First-principles data

At the r2SCAN+rVV10 level, amorphous In0.41Sn0.4Ga0.19O1.7 (remark: a learned potential made the glass) shows a harmonic heat capacity (500 K) of 0.448 J/(g K) and a harmonic heat capacity (600 K) of 0.462 J/(g K).

According to r2SCAN+rVV10, amorphous Hf0.5Ta0.5O2.25 (remark: a learned potential made the glass) has a harmonic heat capacity (500 K) of 0.332 J/(g K) and a harmonic heat capacity (600 K) of 0.344 J/(g K).

At the r2SCAN+rVV10 level, amorphous Si0.53Mg0.31Sr0.16O1.53 (remark: a learned potential made the glass) shows a harmonic heat capacity (100 K) of 0.263 J/(g K), a harmonic heat capacity (150 K) of 0.405 J/(g K), a harmonic heat capacity (200 K) of 0.519 J/(g K), a harmonic heat capacity (250 K) of 0.611 J/(g K), a harmonic heat capacity (300 K) of 0.684 J/(g K) and a harmonic heat capacity (400 K) of 0.789 J/(g K).

At the r2SCAN+rVV10 level, amorphous Si58Al15B14Sr13 oxynitride with 50% N (remark: a learned potential made the glass) shows a harmonic heat capacity (100 K) of 0.215 J/(g K), a harmonic heat capacity (150 K) of 0.348 J/(g K), a harmonic heat capacity (200 K) of 0.466 J/(g K), a harmonic heat capacity (250 K) of 0.567 J/(g K), a harmonic heat capacity (300 K) of 0.652 J/(g K) and a harmonic heat capacity (400 K) of 0.780 J/(g K).

At the r2SCAN+rVV10 level, amorphous Zn76In24 oxide (remark: a learned potential made the glass) shows a harmonic heat capacity (500 K) of 0.510 J/(g K) and a harmonic heat capacity (600 K) of 0.523 J/(g K).

According to r2SCAN+rVV10, amorphous Al0.69Y0.31O1.5 (remark: a learned potential made the glass) has a harmonic heat capacity (500 K) of 0.762 J/(g K) and a harmonic heat capacity (600 K) of 0.796 J/(g K).

According to r2SCAN+rVV10, amorphous Si0.27Al0.21Te0.52O1.895 (remark: a learned potential made the glass) has a harmonic heat capacity (500 K) of 0.561 J/(g K) and a harmonic heat capacity (600 K) of 0.586 J/(g K).

According to r2SCAN+rVV10, amorphous La0.61Nb0.39O1.89 (remark: a learned potential made the glass) has a harmonic heat capacity (100 K) of 0.181 J/(g K), a harmonic heat capacity (150 K) of 0.258 J/(g K), a harmonic heat capacity (200 K) of 0.313 J/(g K), a harmonic heat capacity (250 K) of 0.352 J/(g K), a harmonic heat capacity (300 K) of 0.380 J/(g K) and a harmonic heat capacity (400 K) of 0.414 J/(g K).

According to r2SCAN+rVV10, amorphous Zr0.49Si0.35Hf0.16O2 (remark: a learned potential made the glass) has a harmonic heat capacity (100 K) of 0.174 J/(g K), a harmonic heat capacity (150 K) of 0.270 J/(g K), a harmonic heat capacity (200 K) of 0.348 J/(g K), a harmonic heat capacity (250 K) of 0.407 J/(g K), a harmonic heat capacity (300 K) of 0.454 J/(g K) and a harmonic heat capacity (400 K) of 0.517 J/(g K).

At the r2SCAN+rVV10 level, amorphous Al0.48Si0.36P0.16O1.84 (remark: a learned potential made the glass) shows a harmonic heat capacity (100 K) of 0.260 J/(g K), a harmonic heat capacity (150 K) of 0.416 J/(g K), a harmonic heat capacity (200 K) of 0.549 J/(g K), a harmonic heat capacity (250 K) of 0.661 J/(g K), a harmonic heat capacity (300 K) of 0.753 J/(g K) and a harmonic heat capacity (400 K) of 0.890 J/(g K).

According to r2SCAN+rVV10, amorphous Sb34Ge29Te37 (remark: a learned potential made the glass) has a harmonic heat capacity (500 K) of 0.225 J/(g K) and a harmonic heat capacity (600 K) of 0.226 J/(g K).

At the r²SCAN level, Co0.87Zr0.07B0.06 glass (remark: a learned potential made the glass; some cells are partly ordered) shows a harmonic heat capacity (500 K) of 0.413 J/(g K) and a harmonic heat capacity (600 K) of 0.417 J/(g K).

At the r2SCAN+rVV10 level, amorphous Si37Al33La30 oxide (remark: a learned potential made the glass) shows a harmonic heat capacity (100 K) of 0.207 J/(g K), a harmonic heat capacity (150 K) of 0.310 J/(g K), a harmonic heat capacity (200 K) of 0.393 J/(g K), a harmonic heat capacity (250 K) of 0.459 J/(g K), a harmonic heat capacity (300 K) of 0.513 J/(g K) and a harmonic heat capacity (400 K) of 0.589 J/(g K).

According to r2SCAN+rVV10, amorphous Ti0.51Bi0.4Nb0.09O1.845 (remark: a learned potential made the glass) has a harmonic heat capacity (100 K) of 0.166 J/(g K), a harmonic heat capacity (150 K) of 0.242 J/(g K), a harmonic heat capacity (200 K) of 0.300 J/(g K), a harmonic heat capacity (250 K) of 0.343 J/(g K), a harmonic heat capacity (300 K) of 0.374 J/(g K) and a harmonic heat capacity (400 K) of 0.413 J/(g K).

At the r²SCAN level, Fe0.68Nb0.16Si0.16 glass (remark: a learned potential made the glass; some cells are partly ordered) shows a harmonic heat capacity (500 K) of 0.420 J/(g K) and a harmonic heat capacity (600 K) of 0.424 J/(g K).

At the r2SCAN+rVV10 level, amorphous Ti0.35Te0.65O2 (remark: a learned potential made the glass) shows a harmonic heat capacity (100 K) of 0.197 J/(g K), a harmonic heat capacity (150 K) of 0.284 J/(g K), a harmonic heat capacity (200 K) of 0.349 J/(g K), a harmonic heat capacity (250 K) of 0.398 J/(g K), a harmonic heat capacity (300 K) of 0.435 J/(g K) and a harmonic heat capacity (400 K) of 0.481 J/(g K).

At the r2SCAN+rVV10 level, amorphous Si0.35Se0.65 (remark: a learned potential made the glass) shows a harmonic heat capacity (500 K) of 0.389 J/(g K) and a harmonic heat capacity (600 K) of 0.395 J/(g K).

At the r²SCAN level, Ni0.575Nb0.425 glass (remark: a learned potential made the glass) shows a harmonic heat capacity (500 K) of 0.333 J/(g K) and a harmonic heat capacity (600 K) of 0.335 J/(g K).

According to r²SCAN, Co0.72Ta0.05B0.23 glass (remark: a learned potential made the glass) has a harmonic heat capacity (500 K) of 0.434 J/(g K) and a harmonic heat capacity (600 K) of 0.442 J/(g K).

At the r2SCAN+rVV10 level, amorphous Ge0.1As0.32S0.58 (remark: a learned potential made the glass) shows a harmonic heat capacity (500 K) of 0.481 J/(g K) and a harmonic heat capacity (600 K) of 0.487 J/(g K).

At the r²SCAN level, amorphous W52Ni37Al11 (remark: a learned potential made the glass; some cells are partly ordered) shows a harmonic heat capacity (100 K) of 0.127 J/(g K), a harmonic heat capacity (150 K) of 0.161 J/(g K), a harmonic heat capacity (200 K) of 0.178 J/(g K), a harmonic heat capacity (250 K) of 0.187 J/(g K), a harmonic heat capacity (300 K) of 0.193 J/(g K) and a harmonic heat capacity (400 K) of 0.199 J/(g K).

According to r2SCAN+rVV10, amorphous Al0.53Ba0.47O1.265 (remark: a learned potential made the glass) has a harmonic heat capacity (100 K) of 0.204 J/(g K), a harmonic heat capacity (150 K) of 0.282 J/(g K), a harmonic heat capacity (200 K) of 0.343 J/(g K), a harmonic heat capacity (250 K) of 0.390 J/(g K), a harmonic heat capacity (300 K) of 0.426 J/(g K) and a harmonic heat capacity (400 K) of 0.474 J/(g K).

According to r2SCAN+rVV10, amorphous Zr0.5Ta0.19Ti0.17Al0.14O2.025 (remark: a learned potential made the glass) has a harmonic heat capacity (500 K) of 0.535 J/(g K) and a harmonic heat capacity (600 K) of 0.555 J/(g K).

According to r2SCAN+rVV10, amorphous La0.76Ba0.18Hf0.06O1.44 (remark: a learned potential made the glass) has a harmonic heat capacity (500 K) of 0.351 J/(g K) and a harmonic heat capacity (600 K) of 0.357 J/(g K).